DFT-r2SCAN predicts that MgCuAs (P4/nmm, #129) has a total spin moment of 0.00 μB per formula unit.
DFT (LDA) gives NiIrSi (Pnma, #62) a total spin moment of 0.00 μB per formula unit.
DFT-r2SCAN gives GaVO4 (I-4) a total spin moment of 0.00 μB per formula unit.
DFT-r2SCAN gives KBiGeS4 (P21/c) a total spin moment of 0.00 μB per formula unit.
r2SCAN+rVV10 gives Os₃As₄Te₂ (Pnnm, #58) a total spin moment of 0.00 μB per formula unit.
r2SCANh gives LaZn₃As₃ (Pnma, #62) a total spin moment of 0.00 μB per formula unit.
r2SCAN+rVV10 predicts that HfSnO₄ (Pnc2, #30) has a total spin moment of 0.00 μB per formula unit.
WC predicts that D03 Fe₃Ga has a total spin moment of 5.80 μB per formula unit.
DFT-r2SCAN gives BaYbIn₂Pb₂ (P6̄m2, #187) a total spin moment of 0.00 μB per formula unit.
MS-PBEl gives Mg₂Co₃Ga (R3̄m, #166) a total spin moment of 4.20 μB per formula unit.
DFT-r2SCAN predicts that Ba3ScPt2Zn2O3 (P4/nmm) (remark: the magnetic order is undecided) has a total spin moment of 0.53 μB per formula unit.
DFT-r2SCAN gives NaTl2F3 (I4/mmm) a total spin moment of 0.00 μB per formula unit.
DFT-PBEsol gives Al₅Ge (Cmmm, #65) a total spin moment of 0.00 μB per formula unit.
DFT-HSE06 predicts that Ca5Sn3O (I4/mcm) has a total spin moment of 0.00 μB per formula unit.
r2SCAN+rVV10 predicts that Na₂MgSiTe₄ (I4̄, #82) has a total spin moment of 0.00 μB per formula unit.
DFT-r2SCAN gives Mn₆FeCoNi₄ (I4/mmm, #139) (remark: another spin order may be lower) a total spin moment of 26.91 μB per formula unit.